First-principles data

| compound | symmetry | theory | result |
|---|---|---|---|
| Li2Sn2O5 | C2/m | r²SCAN | conventional cell volume (Z = 4) 409.7 Å³ |
| Mn2PtAl2 | Cmmm, No. 65 | r2SCAN+rVV10 | conventional cell volume (20 atoms) 284.4 Å³ |